Calculated properties

Task: estimate the r²SCAN+rVV10 result for Mg(OH)F (magnesium hydroxyfluoride) (space group Pnma).
Answer: volume of the conventional unit cell 140.6 Å³, number of formula units Z 4 and volume per atom 8.790 Å³